Simulation summary

Calculations on K2SnTe3 (space group P-1) with HSE06 hybrid DFT yield a conventional cell volume (Z = 2) of 506.6 Å³.

Calculations on Co3Fe2Mn3 (space group Pmm2) with GGA-PBEsol (remark: doubtful) yield a conventional cell volume (Z = 1) of 81.12 Å³.